DFT results

Crystal, Symmetry, Functional, Remark, Result
La3N2, P-3m1, r2SCAN+rVV10, -, total spin moment 0.72 μB/formula unit
Hf2Ni3Si5, Ibam, r²SCAN, -, net moment 0.00 μB/formula unit
LaNdPt2InSnGe2, Immm, r²SCAN, 4f moments left out, net magnetic moment 0.00 μB/formula unit
orthorhombic Fe2Ga3Mn, "Cmmm, #65", GGA-PBEsol, other calculations of this phase find no net moment, net magnetic moment 5.16 μB/formula unit
orthorhombic AgAuRuV, "Pmmm, #47", GGA-PBEsol, another spin order may be lower, total magnetic moment 1.06 μB/formula unit
orthorhombic CoGe2Ir, "Pmn2_1, #31", r²SCAN, -, total spin moment 0.00 μB per formula unit
tetragonal CuHgPd6RhRuSc10, "P4/nmm, #129", r²SCAN, -, total spin moment 0.71 μB/formula unit
orthorhombic Se2Si2Y5, "Cmce, #64", r²SCAN, -, net magnetisation 1.90 μB per formula unit